Calculated properties

1T-NbSe2 (P-3m1) was studied in MN12-SX, where its theoretical bandgap equals 0.0 eV. Measurements on NbSe2 (2H, P63/mmc) find a band gap of 0 eV (a metal, no gap).

Within DFT-r2SCAN, Sc$_{2}$ZrRu$_{5}$B$_{2}$ (P4/mbm) is found to have an average Bader charge of Sc of 1.60 e, an average Bader charge of Zr of 1.39 e, an average Bader charge of Ru of -0.80 e and an average Bader charge of B of -0.29 e.

Within DFT-r2SCAN, CaTaN$_{2}$ (R$\bar{3}$m) is found to have an absolute ratio of negative- to positive-Grüneisen mode contributions to thermal expansion at room temperature, calculated with r²SCAN of 0.00 % and an α$_{V}$/3 at room temperature (r2SCAN, full QHA) of 10.0 ×10⁻⁶ K⁻¹.

Within DFT-r2SCAN, GdScO$_{3}$ (R$\bar{3}$) (at 300 K) is found to have a median phonon MFP for thermal transport of 89 nm, a median group velocity v$_{g}$ of the heat carriers of 3.1 km/s and a median τ of heat-carrying phonons of 21 ps.

A self-trapped electron polaron in Li$_{7}$NbO$_{6}$ (R3) was studied in DFT-r2SCAN (remark: The perfect crystal gains by a distortion that a defect or a carrier set off in another calculation, so it is probably unstable at 0 K, and these numbers are for the undistorted form), where its self-trapping energy E$_{ST}$ equals 0.83 eV, its level position below the CBM equals 1.93 eV and its lattice deformation energy equals 1.10 eV.

Fe$_{5}$Ga$_{3}$Sn$_{2}$ (Cmcm) was studied in DFT-r2SCAN, where its magnetization equals 0.90 T and its spin polarization at E$_{F}$ equals -42 %.

Zn$_{8}$Se$_{7}$S (F$\bar{4}$3m) was studied in DFT-r2SCAN, where its Pugh's ratio B/G equals 2.17, its longitudinal acoustic velocity equals 4.57 km/s, its transverse elastic wave velocity v$_{t}$ equals 2.44 km/s, its average sound velocity equals 2.73 km/s, its Debye temperature equals 288 K and its minimum lattice thermal conductivity equals 0.66 W/mK.

SrLa2Ag2 (P4/mbm) was studied in DFT-r2SCAN, where its unscreened Drude plasma energy equals 2.63 eV, its minimum unscreened plasma energy over polarizations equals 2.57 eV, its lowest-energy plasmon equals 10.47 eV, its localised surface plasmon Q factor (−ε$_{1}$/ε$_{2}$) for 633 nm light equals 0.70, its α$_{s}$ (opaque sample) equals 38 % and its fraction of daylight transmitted by a 10-nm-thick film equals 43 %.

Within r2SCAN+rVV10, GeOF$_{2}$ (C2/m) is found to have an effective electron mass in the b direction of 0.34 m0, an electron effective mass m$_{e}$* at 10° from c of 0.67 m0 and an electron mass in a direction 10° away from the perpendicular to the b–c plane of 0.74 m0.

IrSi on a Si(111) substrate, with interfacial F was studied in r2SCAN with HSE06 band edges (remark: this method failed its lab check), where its barrier height Φ$_{Bn}$ equals 0.77 eV and its barrier height Φ$_{Bp}$ equals 0.35 eV.

KMgScCl$_{6}$ (P$\bar{3}$1c) was studied in r2SCAN+rVV10 shifted to the HSE06 gap, where its n(E ⊥ c) at 589 nm equals 1.71 and its refractive index n in the crystallographic c direction at λ = 589 nm equals 1.69.

Within DFT-r2SCAN, the (001) surface of CoAsP (P21/c) (no spin) is found to have a γ$_{surf}$ of 1.3 J/m².

Within DFT-r2SCAN, Zr5Ga2Bi2 (Cmce) is found to have an imaginary part of the interband dielectric function at 0.5 eV of 42, an imaginary part of the interband dielectric function at 0.75 eV of 29, an imaginary part of the interband dielectric function at 1 eV of 27, an imaginary part of the interband dielectric function at 1.25 eV of 25, an imaginary part of the interband dielectric function at 1.5 eV of 19 and an imaginary part of the interband dielectric function at 2 eV of 16.

Ge5Si11 (Cm) was studied in DFT-r2SCAN, where its effective electron mass in the b direction equals 0.31 m0, its m$_{e}$* (3° from [100]) equals 0.32 m0 and its effective electron mass at 3° to the ab-plane normal equals 0.36 m0.

CaCr$_{2}$(P$_{2}$O$_{7}$)$_{2}$ (P1) was studied in r2SCAN+U shifted to the HSE06 gap, where its long-wavelength refractive index equals 1.71, its optical dielectric constant equals 2.93, its optical constant n at 589 nm equals 1.73, its long-wavelength birefringence equals 0.029, its birefringence value (Δn) at λ = 589 nm equals 0.033 and its Abbe no. equals 48.

ScPdP (P$\bar{6}$2m) was studied in DFT-r2SCAN, where its theoretical bandgap equals 0.0 eV.